Computed values

sodalite-type Mg4P6N12S, vacant S site (Vac_{S})
functional: DFT-HSE06
remark: further charges may be stable
(-2/-1) thermodynamic transition level above the valence band edge: 5.96 eV
(-2/-1) thermodynamic transition level below the conduction band edge: 0.39 eV